SrCrSeO₆ in C2
functional: r²SCAN and HSE06
largest shear thickness coupling k2: 7.2 %
largest clamped film e31f: 0.78 C/m²
largest harvesting figure: 4.8 GPa